Nb3Sb (niobium antimonide) in No. 223
functional: LDA
unit cell volume (Z = 2): 139.8 Å³
volume per atom: 17.47 Å³

Cu2 Mg1 S3 Se1 Si1 in No. 8
functional: HISS+SOC
unit cell volume: 312.4 Å³
number of atoms in the cell: 16

NiCu2 in I4/mmm
functional: MEAM (force field)
unit cell volume (Z = 2): 68.96 Å³

Ca2Pd3Ge (calcium palladium germanide) in No. 166
functional: r2SCAN
unit cell volume (hexagonal axes, 18 atoms): 336.2 Å³

Ta2S (tantalum sulfide) in No. 129
functional: r²SCAN+rVV10
unit cell volume (Z = 2): 101.4 Å³

cubic BaF2 in No. 225
functional: PBEsol
unit cell volume (Z = 4): 234.2 Å³

C4 Hf1 N1 Zr7 in No. 160
functional: PBEsol
unit cell volume (hexagonal axes, 39 atoms): 597.2 Å³
volume per atom: 15.31 Å³

Li6Mn5O12 (lithium manganese oxide) in No. 162
functional: r²SCAN+U
unit cell volume (Z = 1): 218.7 Å³

As1 H1 Sr1 in No. 11
functional: PET-OMat-S (machine-learned potential)
unit cell volume (6 atoms): 135.5 Å³

CsYbS2 (cesium ytterbium sulfide) in No. 194
functional: r2SCAN
unit cell volume (8 atoms): 223.3 Å³

γ′-Ni3Al in Pm-3m
functional: PBEsol
unit cell volume (4 atoms): 43.58 Å³
volume per atom: 10.90 Å³

Pd8AuGe2 (palladium gold germanide) in No. 12
functional: PBEsol
unit cell volume (Z = 2): 327.0 Å³

Fe3Li in Pm-3m
functional: PET-OMat-S (machine-learned potential)
unit cell volume: 46.40 Å³
number of formula units Z: 1

V2MoO6 (vanadium molybdenum oxide) in No. 136
functional: PET-OMat-S (machine-learned potential)
remark: doubtful: it relaxed to a cell whose proportions differ from the given one's by over 8%
unit cell volume: 195.2 Å³
number of formula units Z: 2

PbSnS2 (lead tin sulfide) in No. 123
functional: LDA
unit cell volume: 95.36 Å³
number of formula units Z: 1
volume per atom: 23.84 Å³

B15 Cu16 S32 Tc1 in No. 81
functional: r²SCANh
unit cell volume: 915.8 Å³
number of atoms in the cell: 64

Na3GdBr6 (sodium gadolinium bromide) in No. 146
functional: PBE
unit cell volume (hexagonal axes, 30 atoms): 973.9 Å³

intermetallic TiTcPtAl in No. 216
functional: PBEsol
unit cell volume: 226.8 Å³
number of formula units Z: 4

C2 I1 Lu3 in No. 164
functional: PBE
unit cell volume (Z = 1): 117.1 Å³

KMnVO4 in R-3
functional: r²SCAN+U
unit cell volume (hexagonal axes): 669.9 Å³
number of formula units Z: 6
volume per atom: 15.95 Å³

Ru2CoPtNi2Al6 in I4mm
functional: HSE06
unit cell volume (Z = 2): 306.6 Å³
volume per atom: 12.77 Å³

Hg1 S2 Se1 Zn2 in No. 156
functional: PET-MAD-S 1.6+D3(BJ) (machine-learned potential)
unit cell volume (6 atoms): 134.0 Å³

AlTa3N6 in C2/m
functional: r²SCAN+rVV10
unit cell volume: 1456 Å³
number of atoms in the cell: 120
volume per atom: 12.13 Å³

Cl3 Cs2 I3 Pb2 in No. 115
functional: PBEsol
unit cell volume: 425.5 Å³
number of atoms in the cell: 10

rock-salt HfC in Fm-3m
functional: r2SCAN
unit cell volume (Z = 4): 99.51 Å³
volume per atom: 12.44 Å³

Fe2InS2 in I4/mmm
functional: AM05
unit cell volume: 165.6 Å³
number of formula units Z: 2

S3 Se1 Zn4 in No. 65
functional: PBEsol
unit cell volume (16 atoms): 263.6 Å³

β-MgCl2 in P-3m1
functional: r²SCAN+rVV10
unit cell volume (3 atoms): 66.24 Å³
volume per atom: 22.08 Å³

Ti2Nb2Cr6CoNi in P2/m
functional: PBEsol
unit cell volume: 155.1 Å³
number of formula units Z: 1

Mg3Zn2O5 in C2/m
functional: PBE
unit cell volume: 196.8 Å³
number of atoms in the cell: 20

Zn3TlInSe6 (zinc thallium indium selenide) in No. 146
functional: HSE06
unit cell volume (hexagonal axes): 867.1 Å³
number of formula units Z: 3

Ba1 C1 Co2 O6 in No. 147
functional: r²SCAN+U
unit cell volume (Z = 2): 248.6 Å³